{"formula": "Ba2CuAlF9", "sg": "P2_1, No. 4", "xc": "r²SCAN", "Al–F nearest-neighbor distance [Å]": 1.75, "Cu–F nearest-neighbor distance [Å]": 1.87, "Ba–F nearest-neighbor distance [Å]": 2.63}